Calculated properties

- Ba2Au3GaGe4 [P-4m2]: r²SCAN EFG tensor eigenvalue V_zz for Ba 3.88 ×10²¹ V/m², barium electric field gradient (EFG) asymmetry parameter 1, unsigned quadrupole coupling constant (QCC) of Ba 22.2 MHz, highest Ba NQR frequency 12.8 MHz, EFG tensor eigenvalue V_zz for Ga -5.20 ×10²¹ V/m², gallium electric field gradient (EFG) asymmetry parameter 0.00
- VMnAl intermetallic [P4/nmm, #129]: r²SCAN EFG tensor eigenvalue V_zz for V 1.97 ×10²¹ V/m², vanadium electric field gradient (EFG) asymmetry parameter 0.00, unsigned quadrupole coupling constant (QCC) of V 2.48 MHz, highest V NQR frequency 0.531 MHz, EFG tensor eigenvalue V_zz for Mn -0.41 ×10²¹ V/m², manganese electric field gradient (EFG) asymmetry parameter 0.00
- Ti6PdSn2 intermetallic [P-62m, #189]: r²SCAN EFG tensor eigenvalue V_zz for Pd 16.2 ×10²¹ V/m², palladium electric field gradient (EFG) asymmetry parameter 0.03, unsigned quadrupole coupling constant (QCC) of Pd 259 MHz, highest Pd NQR frequency 77.8 MHz, EFG tensor eigenvalue V_zz for Sn 17.1 ×10²¹ V/m², tin electric field gradient (EFG) asymmetry parameter 0.04
- thallium cerium yttrium sulfide Tl4CeY3S8 [R-3m, #166]: r²SCAN+rVV10 EFG tensor eigenvalue V_zz for Y 1.96 ×10²¹ V/m², yttrium electric field gradient (EFG) asymmetry parameter 0.34